First-principles data

crystal & symmetry & theory & result \\
\hline
GaNi₃Zn₂ & P3̄m1, #164 & r²SCAN & real part of the dielectric constant at a wavelength of 633 nm -5.1; imaginary permittivity ε″ at 633 nm 11 \\
Ga₈La₃Pd₃ & Immm, #71 & r²SCAN & E_form -0.77 eV atom⁻¹ \\